| Compound | Space group | System | Theory | Remark | Work function [eV] |
|---|---|---|---|---|---|
| WMnFeAl | F4̄3m, No. 216 | (2 1 0)-oriented surface, ISPIN = 1 | r²SCAN | - | 4.28 |
| SrAu₃Sn₂ | C2/m, No. 12 | (1 1 0)-oriented surface, 9.2-Å-thick slab | PBEsol | - | 3.60 |
| BaZn5 | Cmcm | (110) surface, ending in Zn over Zn | r²SCAN | - | 3.64 |
| MnCoGa | I4mm, No. 107 | (0 0 1)-oriented surface, Mn termination above Co | r²SCAN | - | 3.53 |
| Ca4YS5 | I4/mmm | (101) surface, ending in S over Ca, S, Ca, S and Y | r²SCAN | - | 2.83 |
| Co₅Ge₃ | Cmmm, No. 65 | (1 1 0)-oriented surface, Co termination above Ge | r²SCAN | - | 4.46 |
| Sc3MgRh2 | P4/mmm | (101) surface, ending in Sc over Rh | r²SCAN | - | 3.22 |
| Ba₁₂Ga₃O₄ | Im3̄, No. 204 | (2 1 1)-oriented surface, Ba termination above Ba₂Ga₂O₂ | r2SCAN+rVV10 | - | 2.37 |
| MgNiSi | Pnma, No. 62 | (0 1 0)-oriented surface, 4.0-Å-thick slab | PBEsol | - | 3.86 |
| Zr₆PdBi₂ | P6̄2m, No. 189 | (0001)-oriented surface, Zr₃Pd termination above Zr₃Bi₂ | r²SCAN | - | 3.45 |
| RhSb | Pnma | (001) surface, 15.8 Å film | HSEsol | - | 4.78 |
| TiTa₂C₂ | C2/c, No. 15 | (1 1 1̄)-oriented surface | r²SCAN | - | 3.56 |
| orthorhombic perovskite ScVO₃ | - | (0 0 1)-oriented surface, 10.0-Å-thick slab | GAM | - | 3.67 |
| epsilon-Fe₂N | - | (0001)-oriented surface, half a layer of N termination above 3 Fe | r²SCAN | - | 5.20 |
| Ge₂SeTe | - | isolated sheet, 2L, twist angle 0°, Se aligned over a subsurface Ge atom | HSEsol | doubtful | 3.38 |
| La2Te | I4/mmm | (112) surface | r2SCAN+rVV10 | - | 2.85 |
| FeB-type HfSi | Pnma, No. 62 | (1 1 0)-oriented surface | r²SCAN | - | 3.75 |
| Th6Mn23-type Zr₆Fe₂₃ | - | (1 1 0)-oriented surface, half a layer of Fe termination above Zr₂Fe₁₁ | r²SCAN | - | 4.17 |
| Zr₂IrPtSi₂ | Pmn2₁, No. 31 | (1 0 0)-oriented surface, 7.8-Å-thick slab | PBEsol | - | 4.48 |
| VZrCN | R3̄m, No. 166 | (112̄0)-oriented surface, 6.2-Å-thick slab | PBEsol | - | 3.49 |
| TiV₂ | I4/mmm, No. 139 | (1 0 1)-oriented surface | r²SCAN | - | 3.77 |
| OsSn | P2₁3, No. 198 | (1 0 0)-oriented surface | r²SCAN | - | 4.33 |
| Hf₄Al₁₁Si | Pmmm, No. 47 | (0 0 1)-oriented surface, 2 Al termination above HfAl | r²SCAN | - | 4.22 |
| YCo₂Si | Cmcm, No. 63 | (0 1 0)-oriented surface, Si termination above 2 Co | r²SCAN | - | 4.84 |